First-principles data

TaW₂Mo (No. 44) by optPBE-vdW → volume of the conventional unit cell (Z = 2) 132.9 Å³
Rb₅Na₂Er₃(IO₃)F₁₅ (No. 156) by r²SCAN+rVV10 → volume of the unit cell (Z = 1) 493.9 Å³, volume per atom 17.03 Å³
manganese gallium oxide (MnGa₂O₄) (No. 82) by GGA-PBEsol → cell volume 187.5 Å³, number of formula units Z 2
hafnium(IV) oxide (HfO₂) (No. 137) by PW91 → unit cell volume (Z = 2) 67.76 Å³
Pd₃Ge (No. 63) by r²SCAN → unit cell volume (16 atoms) 239.5 Å³
magnesium monoxide (MgO) (No. 160) by rigid-ion Morse (force field) → volume of the unit cell (hexagonal axes, 30 atoms) 362.9 Å³, volume per atom 12.10 Å³
Na₆MgBr₆Cl₂ (No. 225) by r²SCAN+rVV10 → conventional cell volume (Z = 4) 1532 Å³
rock-salt InN (Fm-3m) by MACE-MPA-0 (machine-learned potential) → cell volume (8 atoms) 103.4 Å³
ordered Al₀.₇₅Ga₀.₂₅Sb₀.₅As₀.₅ (No. 35) by GGA-PBEsol → volume of the conventional unit cell 414.4 Å³, number of atoms in the cell 16
La₃ZnIn₂ (No. 123) by r²SCAN+D3(BJ)+SOC → unit cell volume 172.9 Å³, number of formula units Z 1
HfZr₄CN₄ (No. 160) by MACE-MPA-0 (machine-learned potential) → unit cell volume (hexagonal axes, Z = 3) 368.3 Å³
Ti₂Ge₃Si (No. 51) by GGA-PBEsol → unit cell volume 182.9 Å³, number of formula units Z 2
NbAl₅ (No. 164) by GGA-PBEsol → unit-cell volume (12 atoms) 199.3 Å³, volume per atom 16.61 Å³
BaMoAsO₆ (No. 162) by PET-OMat-S (machine-learned potential) → unit cell volume 271.6 Å³, number of formula units Z 2, volume per atom 15.09 Å³
La5IrSb2 (Pnma) by r²SCAN → cell volume 1010 Å³, number of atoms in the cell 32
CSi₉ (No. 82) by GGA-PBEsol → cell volume V 351.5 Å³, number of formula units Z 2